{"formula": "ruthenium tungsten aluminum nitride (RuW2AlN4)", "sg": "P3m1", "xc": "r²SCAN+SOC", "E_f [eV per atom]": -0.32}